Calculated properties

## monoclinic Ca3 Hf1 N6 Zr2 (No. 12), for T = 300 K
DFT (r2SCAN) results
cubic-to-harmonic force ratio in percent at classical thermal displacements: 11
percentage of the inverse lifetime of heat-carrying phonons due to four-phonon collisions: 10
percent of lattice heat conduction due to interband phonon tunneling: 6

## monoclinic Ca2 Mn1 Ni2 (No. 12)
DFT (r2SCAN) results
Mn-site Vzz: 6.34 ×10²¹ V/m²
ηQ(Mn): 0.84
abs(CQ) for Mn: 50.6 MHz
highest-frequency Mn NQR line: 13.7 MHz